monoclinic Be$_{2}$Mg$_{4}$Te$_{3}$Se$_{2}$S [No. 8] / r2SCAN+D4 / cell volume: 611.6 Å³ / number of formula units Z: 2 / volume per atom: 25.48 Å³
rock-salt RbI [Fm-3m] / PBE+D3(BJ) / unit cell volume (8 atoms): 393.1 Å³